BaPdPtBi2 (No. 11) by r2SCAN+rVV10 → density of states at the Fermi energy 0.48 per eV per atom
Bi2GeSe4 (No. 160) by HSE06 + SOC → undoped electrical conductivity over relaxation time at room temperature 1.3 ×10¹⁸ per Ω m s, undoped electrical conductivity over relaxation time at 600 K 3.8 ×10¹⁸ per Ω m s, undoped electrical conductivity over relaxation time at 900 K 6.6 ×10¹⁸ per Ω m s
Cd5MnPt6 (No. 71) by HSE06 → theoretical energy band gap 0.00 eV
Sn3S2Se4 (P-3m1), +3% biaxial strain in the (0001) plane by HSE06+D3 → lattice parameter a 3.871 angstrom, lattice constant c 18.25 angstrom, crystal density 5.160 g/cm3, nearest-neighbor distance averaged over all atoms 2.674 angstrom, smallest first-neighbour distance of sulfur 2.625 angstrom, longest center-to-vertex distance in the S coordination polyhedron 2.625 angstrom
Sr2Ni3, (100) thin film, approximately 8 Å thick, with Eu on the outermost Sr sites by HSE06 → magnetization M 1.65 μB per atom
SrCoSbO5 (No. 14) by r²SCAN → theoretical energy band gap 1.13 eV
Ta2Ni9Ir (No. 2) by r²SCAN → density of states at the Fermi energy 0.81 per eV per atom
K3Ce2YSe6 (C2/m) by HSE06 → theoretical minimum direct band gap 3.19 eV
3R-AgAlO2, Al 2p3/2 photoelectron line by HSE06 → binding energy relative to the valence band maximum 71.76 eV
Ti3AtCl7 (No. 8) by r2SCAN+U+rVV10 shifted to the HSE06 gap → real part of the refractive index for E ∥ b at 589 nm 1.45, nc(589 nm) 2.07, refractive index at 589 nm normal to the bc plane 2.21
Ba2CuO3 (No. 71), neutral Cu-site vacancy, Cu-rich conditions by r²SCAN → energy of formation 1.30 eV
Ba3Ti2O7 (No. 42), N incorporated on the O sublattice, 16e (0.24, 0.09, 0.27) by r2SCAN with HSE06 band edges → PL FWHM (300 K, electron capture, initial charge 0) 0.65 eV
Mg3Rh2Pt (No. 123) by r²SCAN → Mg–Rh nearest-neighbor distance 2.66 angstrom, Mg–Pt nearest-neighbor distance 2.72 angstrom
Ho5Tl3 (No. 140) by r²SCAN → V/N 28.2 Å³ per atom
Cu2ZnSnS4 (No. 112) by r²SCAN → electron polaron coupling constant α 0.156, electron polaron binding energy 5.5 meV, conduction-band polaron mass 0.12 m₀, hole Fröhlich parameter αh 0.352, binding energy of the hole polaron 13 meV, average energy of the polar longitudinal-optic modes 36 meV
TiMnSe4 (C2/m), sheet, 2 layers by PBEsol+DMFT → max. long-lived d moment (PM state) 3.112 μ_B, maximum instantaneous local moment of a d shell 3.352 μ_B
BaCu4Ga2 (I4/mcm) by r²SCAN → color coordinate L* 74, a* 4, b* value 1, C* 4
Cs3Nb2AsSe11 (Cc), on the r2SCAN+rVV10 structure by HISS → theoretical energy band gap 2.23 eV
LaMgIn2 (No. 63) by r²SCAN → Re(ε) at 633 nm -1.5, imaginary relative permittivity (2nk) at 633 nm 23
MgZnS2 (Pmn21) by r²SCAN → density of states effective mass for electrons 0.25 m₀, CB effective density of states at room temperature 3.1e+18 cm⁻³, energy separation to the next conduction band 0.48 eV, mh* 1.3 m₀, mh* (DOS) 1.9 m₀, VB effective density of states at room temperature 6.5e+19 cm⁻³
C6H4ClCu2N5 (Cc) by r2SCAN+rVV10 → ratio of bulk to shear moduli (K/G) 2.01, longitudinal sound velocity 4.95 km/s, vt 2.71 km/s, Debye-averaged speed of sound 3.02 km/s, characteristic Debye temperature Θ 408 K, minimum lattice thermal conductivity 1.2 W/(m K)
GeO2 (Ama2) by r²SCAN → 4s orbital population per Ge atom (occupied states) 0.5, germanium 4s band centre (filled states only, valence band top at zero) -7.05 eV, 4p orbital population per Ge atom (occupied states) 0.9, germanium 4p band centre (filled states only, valence band top at zero) -3.56 eV, 2p orbital population per O atom (occupied states) 5.0, oxygen 2p band centre (filled states only, valence band top at zero) -1.74 eV
La2Pd6Ge (No. 12) by r²SCAN → electric field gradient (EFG) Vzz at lanthanum nuclei 1.14 ×10²¹ V/m², asymmetry parameter of the electric field gradient at La 0.28, absolute value of the nuclear quadrupole coupling constant of lanthanum 5.68 MHz, highest NQR transition frequency for La 1.21 MHz, electric field gradient (EFG) Vzz at germanium nuclei -6.61 ×10²¹ V/m², asymmetry parameter of the electric field gradient at Ge 0.46
Bi3O2Se3 (I4/mmm) by r2SCAN+rVV10 → conduction-band effective mass 0.22 m₀